First-principles data

BiBaLiTeO6 (F-43m) by DFT (r2SCAN) -> volume of the unit cell (Z = 4) 507.0 Å³
GaTi3N (R-3m) by DFT (r2SCAN) -> conventional cell volume (hexagonal axes) 206.5 Å³, number of formula units Z 3
Sb2SiO5 (Cmc21) by DFT (LDA) -> volume of the unit cell (Z = 4) 410.9 Å³
TaW (R3) by DFT-PBEsol -> cell volume (hexagonal axes) 406.4 Å³, number of formula units Z 12, volume per atom 16.93 Å³
AuCs (Pm-3m) by LDA+SOC -> volume of the conventional unit cell (Z = 1) 66.27 Å³
zincblende BP (F-43m) by DFT (r2SCAN) -> cell volume 93.36 Å³, number of atoms in the cell 8
LaNaO2 (C2/m) by DFT (r2SCAN) -> conventional cell volume (24 atoms) 394.3 Å³
GaCoMn2 (F-43m) by DFT (r2SCAN) -> cell volume V 202.9 Å³, number of formula units Z 4